Calculated properties

BaLu2Te4 [Pnma] | r²SCAN+rVV10 | rigidity modulus: 26 GPa | tensile modulus: 65 GPa
Pd9Cu2Ag [P4/mmm] | r²SCAN | rigidity modulus: 50.1 GPa | tensile modulus: 137 GPa | Poisson's ratio σ: 0.37 | crystal density: 11.3 g/cc | bulk modulus −V(∂P/∂V): 171 GPa | universal anisotropy factor A_U: 1.2
C16H10FNOS [P-1] | r²SCAN+rVV10 | rigidity modulus: 4.4 GPa | tensile modulus: 11.8 GPa | Poisson's ratio σ: 0.33 | crystal density: 1.45 g/cc | bulk modulus −V(∂P/∂V): 10.4 GPa | universal anisotropy factor A_U: 1.5
Y2SiAs [Cmcm] | r²SCAN | rigidity modulus: 56.0 GPa | tensile modulus: 137 GPa | Poisson's ratio σ: 0.23 | crystal density: 4.98 g/cc | bulk modulus −V(∂P/∂V): 83.2 GPa | universal anisotropy factor A_U: 0.60
SrPd3O6 [Cmmm] | r²SCAN | rigidity modulus: 63.6 GPa | tensile modulus: 170 GPa | Poisson's ratio σ: 0.34 | crystal density: 6.89 g/cc | bulk modulus −V(∂P/∂V): 173 GPa | universal anisotropy factor A_U: 0.86
La4Si4O13 [Pc] | r²SCAN | rigidity modulus: 48 GPa | tensile modulus: 123 GPa
Ca2Co4Ge3P [P4mm] | r²SCAN+rVV10 | rigidity modulus: 73 GPa | tensile modulus: 178 GPa
Ba2GeTe2Se2 [P21/m] | r²SCAN+rVV10 | rigidity modulus: 15 GPa | tensile modulus: 38 GPa
Cu4NiSe4 [I-42m] | r²SCAN | rigidity modulus: 23 GPa | tensile modulus: 61 GPa
La4As2PTe [P2/m] | r²SCAN+rVV10 | rigidity modulus: 41.8 GPa | tensile modulus: 105 GPa | Poisson's ratio σ: 0.25 | crystal density: 5.98 g/cc | bulk modulus −V(∂P/∂V): 71.2 GPa | universal anisotropy factor A_U: 1.2
ZrNb [P4/nmm] | r²SCAN | rigidity modulus: 25.9 GPa | tensile modulus: 72.3 GPa | Poisson's ratio σ: 0.40 | crystal density: 7.43 g/cc | bulk modulus −V(∂P/∂V): 116 GPa | universal anisotropy factor A_U: 2.5
HfTa2Al4 [I4/mmm] | r²SCAN | rigidity modulus: 98.3 GPa | tensile modulus: 241 GPa | Poisson's ratio σ: 0.23 | crystal density: 8.92 g/cc | bulk modulus −V(∂P/∂V): 148 GPa | universal anisotropy factor A_U: 0.22